Computed values

| crystal | space group | system | theory | remark | result |
|---|---|---|---|---|---|
| BaLaVO4 | Cmcm, #63 | - | HSE | doubtful: it includes the strain energy of another functional's geometry | enthalpy of formation -3.04 eV/atom |
| V contact on BP (001) | - | - | r²SCAN with HSE06 band edges | this method failed a lab check: a barrier's change between two contacts on one III–V crystal; this method failed a lab check: a barrier's change between two nitrides or other such compounds on Si or Ge | n-type barrier height 0.83 eV; p-type barrier height 1.12 eV |
| Sr5NpN5 | C2, #5 | - | r²SCAN | - | enthalpy of formation -1.01 eV/atom |
| Au3SbS3 | R3c | - | HSE | - | calculated E_gap 2.00 eV |
| PbYbBr4 | P2/m, #10 | - | HSE | - | calculated smallest direct gap 2.27 eV; calculated SOC-corrected band gap 1.15 eV; calculated min. direct gap (incl. SOC) 1.15 eV |
| Cu2HfTeSeS | C2/m, #12 | at 300 kelvin | r²SCAN | - | frequency ω at which the normalized cumulative κ_L of 100 nm grains reaches 50% 39 cm⁻¹; frequency ω at which the normalized cumulative κ_L of 100 nm grains reaches 90% 91 cm⁻¹ |
| Mg4IrAg | C2/m | - | r²SCAN | - | bulk elastic modulus 65 GPa |
| amorphous In81Mg19 oxide | - | - | r²SCAN+rVV10 | a learned potential made the glass; this method failed its lab check; its conductivities tend to be low | thermal conductivity (Allen-Feldman, 600 K) 0.908 W/m-K |
| WCrB2 | Amm2, #38 | - | TPSS | doubtful: it includes the strain energy of another functional's geometry | enthalpy of formation -0.46 eV/atom |
| Sc3ZnAl2(110) surface | P4/mmm, #123 | 7.0 Å slab | GGA-PBEsol | doubtful: the cells may differ in a second way, such as a distortion that only some of them made, so their differences needn't come from the stated change | workfunction 3.96 eV |
| low-cristobalite gallium(III) phosphate | - | - | derived from HSE06 and from an estimate of the branch point (r²SCAN) | - | E_BP − E_CBM (shifted) -2.098 eV |
| Hf2NbFe5B2 | P4/mbm, #127 | - | r²SCAN | - | ω_p 1.79 eV; square root of the mean-square Fermi velocity 2.80 ×10⁵ m/s; figure of merit ρ_0λ 46.8 ×10⁻¹⁶ Ω m²; lowest Drude plasma frequency 1.69 eV; plasma frequency along the direction where it is highest 1.97 eV; figure of merit ρλ along the optimal transport axis 43.1 ×10⁻¹⁶ Ω m² |
| ordered Ge0.7Si0.3 | I-4m2, #119 | Ga substituting for Ge (site 3 of 4), 1 out of 21 | GGA-PBEsol | - | substitution energy E_sub 0.26 eV |
| NH4La(SO4)2 (lanthanum ammonium sulfate) | P2_1/m, #11 | - | r²SCAN | - | average electronic dielectric constant 2.70 |
| BiGaAl2S6 | C2/c, #15 | - | r²SCAN+rVV10 | - | elastic constant C11 21.5 GPa; elastic constant C12 9.5 GPa; elastic constant C13 15.8 GPa; elastic constant C22 48.5 GPa; elastic constant C23 22.7 GPa; elastic constant C33 60.1 GPa |
| C40 VGe2 | P6422 | - | r²SCAN | - | PDOS(E_F) of vanadium 3d orbitals per eV per atom of V 0.98; PDOS(E_F) of germanium 4s orbitals per eV per atom of Ge 0.010; PDOS(E_F) of germanium 4p orbitals per eV per atom of Ge 0.058 |
| BiTeS | C2/m, #12 | - | r²SCAN+rVV10 | - | ε_2^inter(3 eV) 21; ε_2^inter(5 eV) 7.2 |
| YPtAs | P6_3mc, #186 | - | r²SCAN | - | electronic DOS in a window of about ±0.2 eV centered on the Fermi energy 0.297 states/eV per atom |
| HoPtAs | P6_3/mmc, #194 | - | r²SCAN | - | volume 19.8 Å3/atom |
| Na2BaU2S7 | I4/mmm | - | r²SCAN+rVV10 shifted to the HSE06 gap | - | calculated blueshift of the absorption onset from the bandgap 0.06 eV; absorption threshold for vertical transitions at α = 10 μm⁻¹ 2.13 eV; optical absorption coefficient for vertical transitions at a wavelength of 589 nm 7.9 per μm; ideal PCE at 0.5 μm absorber thickness (direct transitions only) 22.0 % |
| CuInSn | R-3m, #166 | - | vdW-DF2 | - | electronic DOS in a window of about ±0.2 eV centered on the Fermi energy 0.380 states/eV per atom |
| Te3SeO8 | P-1, #2 | S substituting for O, Wyckoff 2i, x = 0.32, y = 0.36, z = 0.07, growth conditions giving the defect its lowest formation energy | r²SCAN+rVV10 with HSE06 band edges | further charges may be stable | defect formation energy at the valence band maximum (q = -3) 12.28 eV; defect formation energy at the valence band maximum (q = -4) 14.40 eV |
| NaLi2RhF6 | R3, #146 | - | r²SCAN | - | volume 11.2 Å3/atom |
| AuPF6 | Fm-3m, #225 | - | r²SCAN | - | calculated smallest direct gap 1.88 eV; calculated SOC-corrected band gap 1.46 eV |